First-principles data

CsNdZnTe3 [Cmcm] by r²SCAN+rVV10 and r²SCAN -> vibrational frequency with the highest IR intensity 105 cm⁻¹, absolute infrared intensity of the most intense band 247 km/mol, sum of infrared (IR) band intensities 894 km/mol, largest ωLO among the polar modes 193 cm⁻¹
SnO [I4/m] by r²SCAN+rVV10 -> Sn 5s electron count per atom (filled states) 1.5, VBM-referenced center of mass of the occupied Sn 5s partial DOS -4.98 eV, Sn 5p electron count per atom (filled states) 1.3, VBM-referenced center of mass of the occupied Sn 5p partial DOS -3.48 eV, O 2p electron count per atom (filled states) 5.0, VBM-referenced center of mass of the occupied O 2p partial DOS -4.36 eV
NaGaGeO4 [I-4] by DFT (PBEsol) -> elastic constant C13 38.85 GPa, elastic constant C33 47.73 GPa, elastic constant C44 32.03 GPa, ν (Hill average) 0.291, polycrystalline P-wave velocity 4.545 km/s, transverse acoustic velocity vT in polycrystalline form 2.466 km/s
Rb3U2O5F2 [Cmcm] by hybrid DFT (HSE06) -> computed smallest direct band-gap energy Eg,dir 2.67 eV
BaAu2Ga [Pmmn] by DFT (r2SCAN) -> unscreened Drude plasma energy 4.30 eV, minimum unscreened plasma energy over polarizations 1.35 eV, lowest plasmon frequency 8.12 eV, LSPR quality factor −ε′/ε″ (λ = 633 nm) 0.46, solar absorptivity of the opaque material 39 %
chalcopyrite MgSiAs2 [I-42d], holes by PBEsol on HSE06 bands+SOC -> drift mobility μd at T = 300 K 450 cm²/Vs, weighted mobility μw at 300 K 100 cm²/Vs, carrier diffusion coefficient at 300 K 12 cm²/s, τm(300 K) 100 fs, acoustic phonon contribution to resistivity (to the nearest 5%) 5, m*_cond(300 K) 0.39 m_e
SiP, free-standing 2D crystal, parallel-stacked bilayer, P on top of P by r²SCAN+D3(BJ) -> VBM depth below vacuum 5.89 eV
Li3HoBi2S6 [C2/m] by DFT (r2SCAN) -> m*_DOS (electrons) 0.96 m_e, effective density of states in the conduction band at 300 K 2.3e+19 cm^-3, ΔE to next CB 0.67 eV, mh* 0.48 m_e, density of states effective mass of holes 0.66 m_e, hole effective density of states (Nv) at 300 K 1.3e+19 cm^-3
Fe in place of Al, Ga or In at the interface of In0.5Al0.5As on In0.5Ga0.5As(001), 1.44×10¹⁴ per cm² by DFT (r2SCAN) -> segregation energy from bulk In0.5Ga0.5As 0.01 eV, segregation energy from bulk In0.5Al0.5As -0.07 eV, solute energy within In0.5Al0.5As referenced to that within In0.5Ga0.5As 0.08 eV, change in band lineup (In0.5Al0.5As minus In0.5Ga0.5As) -0.01 eV
(001) Ta2W3Si10 surface [C2/m], slab thickness = 10.2 Å by DFT (r2SCAN) -> ⟨dNN⟩ 2.599 Å, distance between the top and bottom atomic planes of the slab 8.075 Å, minimum interatomic distance 2.585 Å
Ba3Er2Cu2PtO10 [C2/m] by r²SCAN+U (remark: 4f levels left out) -> formation energy relative to the convex hull 0.0 meV per atom, theoretical density 7.99 g/cm^3, non-4f contribution to the total magnetic moment 0.00 μB per formula unit, SOC-corrected formation energy -2.516 eV/atom
ordered Sc0.25In0.25Ga0.5N [I-4] by DFT (r2SCAN) (remark: without LO-TO splitting) -> highest Γ-point phonon frequency 642 cm⁻¹
Mn2Ti3V(PO4)6 [P1] by r²SCAN+U -> elastic constant C45 -2.2 GPa, elastic constant C46 -1.7 GPa, elastic constant C56 2.1 GPa
TiNi5 [Cmmm] by DFT (r2SCAN) -> volume per atom 11.1 Å3/atom
CrGe2 [I4/mmm] by DFT (PBEsol) -> computed bandgap 0.00 eV
Rb2Ag3Cl5 [C2/m] by r²SCAN+rVV10 -> computed bandgap 2.35 eV
C16H12O11U [P-1] by r²SCAN+rVV10 -> formation energy relative to the convex hull 148 meV per atom, energy of cohesion 5.49 eV/atom, theoretical density 2.45 g/cm^3, SOC-corrected formation energy -0.773 eV/atom
MnPo [F-43m] by r²SCANh -> electronic band gap (r2SCANh hybrid meta-GGA) 2.40 eV, r²SCANh direct–fundamental gap difference 0.00 eV
BaFeTeO6 [C2] by DFT (r2SCAN) -> formation energy relative to the convex hull 0.0 meV per atom, energy of cohesion 4.68 eV/atom, theoretical density 5.18 g/cm^3, SOC-corrected formation energy -1.784 eV/atom
ordered Mg0.5Zn0.5SnAs2 [I-4] by r²SCAN+SOC (remark: The undoped crystal's own electrons and holes change the coefficient by 10 μV/K or more up to 10¹⁹ per cm³ at 900 K, and the second set's often at heavier doping and lower temperature too. Those values hang on the gap, and on giving electrons and holes the same relaxation time. r2SCAN usually makes a gap too narrow. HSE06 gives these bands a gap of 0.93 eV) -> 300 K conductivity-to-relaxation-time ratio (undoped) 1.6e-05 ×10¹⁸ per Ω m s, 600 K conductivity-to-relaxation-time ratio (undoped) 0.012 ×10¹⁸ per Ω m s, 900 K conductivity-to-relaxation-time ratio (undoped) 0.14 ×10¹⁸ per Ω m s
(110) SrAlNbO5 surface [C2/c], outermost layer Al, subsurface O, from the bulk band edges by DFT (r2SCAN) -> VBM depth below vacuum 8.67 eV
Sc3Cu4Ga4 [Immm] by DFT (r2SCAN) -> volume per atom 16.0 Å3/atom
amorphous Al58Si29B13 oxide by r²SCAN+rVV10 (remark: a learned potential made the glass) -> density (d) 2.699 g/cm^3, modulus of elasticity in tension 97.712 GPa, mean coordination of the cations 4.171, average bond length d_avg 1.714 Å, E_form -3.012 eV/atom
Ag2MnSnBr6 [R-3] by r²SCAN+U+rVV10 -> formation energy relative to the convex hull 43 meV per atom, theoretical density 5.13 g/cm^3, SOC-corrected formation energy -0.752 eV/atom
CrNbTe5 [P2_1/m] by r²SCAN+rVV10 -> density of states at the Fermi energy including spin-orbit interaction 0.15 per eV per atom
(010) Fe6PdNi5 surface [Cmmm], slab thickness = 10.6 Å by hybrid DFT (HSE06) -> near-Fermi-level density of states (DOS, window half-width ≈ 0.2 eV) 0.256 states/eV per atom
Sn3GeO8 [Immm], holes by HSE06+SOC -> highest power factor normalised by the relaxation time at 300 K 4.8 ×10¹⁰ W/(m K² s), highest power factor normalised by the relaxation time at 600 K 13 ×10¹⁰ W/(m K² s), highest power factor normalised by the relaxation time at 900 K 23 ×10¹⁰ W/(m K² s)
Rb8Sb2Se [Immm] by r²SCAN+rVV10 -> formation energy relative to the convex hull 12 meV per atom, energy of cohesion 2.07 eV/atom, theoretical density 3.56 g/cm^3, SOC-corrected formation energy -0.709 eV/atom
Rb2Ti2Se5 [C2/c] by r²SCAN+rVV10 -> volume per atom 28.4 Å3/atom
CaSiF6 [Fm-3m] by DFT (r2SCAN) -> computed bandgap 8.33 eV
rocksalt EuSe [Fm-3m] by PBE+D3 -> formation energy from the elements -2.10 eV/atom [experiment: formation enthalpy = -392.4 kJ/mol, or -2.033 eV/atom (rock-salt, 298 K)]
InB7P6As2 [P3m1], under biaxial strain of +0.8% in the (0001) plane by DFT (LDA) -> near-Fermi-level density of states (DOS, window half-width ≈ 0.4 eV) 0.118 states/eV per atom